Calculated properties

Experiment gives Cu0.5LaTe2 (alloy, orthorhombic, Pbcm) a density of 6.84 g/cm³ (X-ray density). When Cu1 La2 Te4 (No. 11) is calculated with r²SCAN+rVV10, the density ρ is 6.63 g cm⁻³, the ΔE vs. competing phases is 35 meV/atom, the cohesive energy of the solid is 4.60 eV per atom and the DOS at E<sub>F</sub> is 0.07 per eV per atom.

When Be1 Ca1 O4 Si1 (No. 9) is calculated with GGA-PBE, the density ρ is 2.96 g cm⁻³ and the cohesive energy of the solid is 6.16 eV per atom.

When half-Heusler lanthanum platinum bismuthide is calculated with r²SCAN, the density ρ is 10.77 g cm⁻³, the ΔE vs. competing phases is -76 meV/atom and the DOS at E<sub>F</sub> is 0.01 per eV per atom.

When Cr1 Ge2 O6 (No. 65) is calculated with r²SCAN+U, the density ρ is 5.76 g cm⁻³, the ΔE vs. competing phases is 16 meV/atom and the DOS at E<sub>F</sub> is 0.13 per eV per atom.

When monoclinic LaBiOS<sub>2</sub> is calculated with rev-vdW-DF2, the density ρ is 6.21 g cm⁻³ and the ΔE vs. competing phases is 1 meV/atom.

We ran r²SCAN on disodium dithionate (No. 150) and found that its density ρ is 2.47 g cm⁻³, its ΔE vs. competing phases is 26 meV/atom and its cohesive energy of the solid is 4.23 eV per atom.

We ran r²SCAN+rVV10 on Ba1 Bi1 S4 Sr1 (No. 2) and found that its density ρ is 4.77 g cm⁻³ and its cohesive energy of the solid is 4.27 eV per atom.

We ran r²SCAN on As2 Ba1 Zn2 (No. 164) and found that its density ρ is 5.77 g cm⁻³, its ΔE vs. competing phases is 39 meV/atom and its cohesive energy of the solid is 2.94 eV per atom.

We ran GGA-PBEsol on C2 Cs2 N7 Na3 (No. 8) and found that its density ρ is 3.37 g cm⁻³.

We ran r²SCAN+rVV10 on Br4 Nb1 O1 Tl1 (No. 5) and found that its density ρ is 5.55 g cm⁻³, its ΔE vs. competing phases is -24 meV/atom and its cohesive energy of the solid is 3.97 eV per atom.

We ran r²SCAN+rVV10 on InRe3Se4Br2 (P-1) and found that its density ρ is 7.59 g cm⁻³, its ΔE vs. competing phases is 32 meV/atom and its cohesive energy of the solid is 4.59 eV per atom.

We ran r²SCAN+rVV10 on Be1 F1 H1 (No. 36) and found that its density ρ is 1.85 g cm⁻³, its ΔE vs. competing phases is 72 meV/atom and its cohesive energy of the solid is 4.09 eV per atom.